Calculated properties

With Meep, on r2SCAN+rVV10, we obtain for Co$_{3}$Mn$_{5}$ (Cmmm, #65) a WGP extinction ratio at 365 nm of 36.2 dB and a wire-grid transmission for the passed polarisation at 365 nm of 66 %.
Calculations on RhMnTiGe (F-43m, #216) with BLYP yield a lowest Γ-point phonon frequency excluding acoustic modes (imaginary reported as negative) of 166.5 cm^-1.